[r2SCAN] Ag1 Cd1 Cu1 Si1 Te4 (I-4): λ (r2SCAN, 0.05 holes/atom) = 0.19, logarithmic average frequency of the Eliashberg function α²F(ω) from r2SCAN with 0.05 doped holes per atom = 8.1 meV, superconducting critical temperature Tc at a hole doping of 0.05 per atom (anisotropic theory, r2SCAN) = 0.0 K, SC transition temperature (r2SCAN, hole-doped, 0.05 h⁺/atom) = 0.0 K